First-principles data

DFT (r2SCAN) gives MgPdPtIn [F-43m] a n(In 5p) per atom summed over filled states of 2.5 and a barycentre of the filled part of the In 5p band referenced to the Fermi energy of -3.72 eV.

DFT (r2SCAN) predicts that CaFeSi [P4/nmm] has an avg. Bader charge (Ca) of 1.33 e, an avg. Bader charge (Fe) of -0.03 e and an avg. Bader charge (Si) of -1.30 e.

HSE06+SOC predicts that electrons in Bi3In5S12 [C2/m] has a peak relaxation-time-normalized power factor at 300 K of 6.7 ×10¹⁰ W/(m K² s), a peak relaxation-time-normalized power factor at 600 K of 12 ×10¹⁰ W/(m K² s) and a peak relaxation-time-normalized power factor at 900 K of 16 ×10¹⁰ W/(m K² s).

DFT (r2SCAN) gives hexagonal MgRh<sub>6</sub>Ge<sub>3</sub>P [No. 187] an imaginary part of the interband dielectric function at 0.5 eV of 50, an imaginary part of the interband dielectric function at 0.75 eV of 35, an imaginary part of the interband dielectric function at 1 eV of 26, an imaginary part of the interband dielectric function at 1.25 eV of 30, an imaginary part of the interband dielectric function at 1.5 eV of 23 and an imaginary part of the interband dielectric function at 2 eV of 20.